First-principles data

Compound  Space group  Functional  Remark  Result
Co3B  Pnma  DFT-r2SCAN  In frozen waves, with the same functional and other k-points, the mode nearest to the one at 370i cm⁻¹ lies at 170i, so that frequency is doubtful; In frozen waves, with the same functional and other k-points, the mode nearest to the one at 61 cm⁻¹ lies at 76, so that frequency is doubtful  percentage lattice strain Δa/a at 1% volume dilatation 0.34; relative change in lattice constant b (%) for a volume expansion of 1% 0.30; percentage lattice strain Δc/c at 1% volume dilatation 0.36
tetragonal MgZnSe2  I-42d, tetragonal  r²SCAN+rVV10  -  percentage lattice strain Δa/a at 1% volume dilatation 0.33; percentage lattice strain Δc/c at 1% volume dilatation 0.34
tetragonal Cu2ScO4  I41/a, tetragonal  DFT-r2SCAN  In frozen waves, with the same functional and other k-points, the mode nearest to the one at 284 cm⁻¹ lies at 296, so that frequency is doubtful  percentage lattice strain Δa/a at 1% volume dilatation 0.37; percentage lattice strain Δc/c at 1% volume dilatation 0.27
rhombohedral Hf2Ru3Sb2  R3m, rhombohedral  DFT-r2SCAN  -  percentage lattice strain Δa/a at 1% volume dilatation 0.32; percentage lattice strain Δc/c at 1% volume dilatation 0.36
tetragonal Fe2AlGe  P4/mmm, tetragonal  DFT-r2SCAN  -  percentage lattice strain Δa/a at 1% volume dilatation 0.23; percentage lattice strain Δc/c at 1% volume dilatation 0.54
MgHgSe2  R3m  r²SCAN+rVV10  -  percentage lattice strain Δa/a at 1% volume dilatation 0.32; percentage lattice strain Δc/c at 1% volume dilatation 0.37
Y3CuO  Cmcm  DFT-r2SCAN  -  percentage lattice strain Δa/a at 1% volume dilatation 0.28; relative change in lattice constant b (%) for a volume expansion of 1% 0.34; percentage lattice strain Δc/c at 1% volume dilatation 0.38
monoclinic tribarium tungstate  C2/m, monoclinic  DFT-r2SCAN  -  percentage lattice strain Δa/a at 1% volume dilatation 0.33; relative change in lattice constant b (%) for a volume expansion of 1% 0.40; percentage lattice strain Δc/c at 1% volume dilatation 0.21